| Crystal | Symmetry | Theory | Result |
|---|---|---|---|
| Ra2OSe | Pmmn, orthorhombic | r2SCAN meta-GGA | density 6.98 g/cm³; cohesive energy (E_coh) 4.44 eV atom⁻¹ |
| Li2YBiI6 | P21/m | r²SCAN+D4 | density 4.57 g/cm³ |
| LiPbF3 | P63mc, hexagonal | r²SCAN+rVV10 | density 7.53 g/cm³; energy relative to competing phases 18 meV/atom; cohesive energy (E_coh) 4.29 eV atom⁻¹ |
| Rb3PbBi3 | Cm | r2SCAN meta-GGA | density 5.75 g/cm³; energy relative to competing phases 18 meV/atom; cohesive energy (E_coh) 2.13 eV atom⁻¹; electronic density of states at the Fermi level N(EF) 0.05 per eV per atom |
| GeSiH2 | P3m1, trigonal | r2SCAN meta-GGA | density 2.39 g/cm³; cohesive energy (E_coh) 3.24 eV atom⁻¹ |
| CeAg2Al5 | Immm, orthorhombic | r2SCAN meta-GGA | density 5.27 g/cm³; energy relative to competing phases 36 meV/atom; cohesive energy (E_coh) 3.70 eV atom⁻¹; electronic density of states at the Fermi level N(EF) 0.34 per eV per atom |
| CuNi2O3 | Immm, orthorhombic | r²SCAN+U | density 6.89 g/cm³; energy relative to competing phases 98 meV/atom; electronic density of states at the Fermi level N(EF) 0.69 per eV per atom |
| LiScSi | P-62m, hexagonal | r2SCAN meta-GGA | density 2.59 g/cm³; energy relative to competing phases -9 meV/atom; cohesive energy (E_coh) 4.03 eV atom⁻¹; electronic density of states at the Fermi level N(EF) 0.10 per eV per atom |
| PrBi2O4Cl | P4/mmm, tetragonal | r²SCAN+rVV10 | density 7.86 g/cm³; energy relative to competing phases -58 meV/atom |
| AgAlSiTe4 | I-4, tetragonal | r2SCAN meta-GGA | density 5.13 g/cm³; energy relative to competing phases -1 meV/atom; cohesive energy (E_coh) 3.18 eV atom⁻¹ |
| ScNi3B2 | Imma, orthorhombic | r2SCAN meta-GGA | density 6.62 g/cm³; energy relative to competing phases 0 meV/atom; cohesive energy (E_coh) 5.62 eV atom⁻¹; electronic density of states at the Fermi level N(EF) 0.55 per eV per atom |
| Rb2NbCl6 | I4/mmm, tetragonal | r2SCAN meta-GGA | density 3.05 g/cm³; energy relative to competing phases -50 meV/atom; cohesive energy (E_coh) 3.69 eV atom⁻¹ |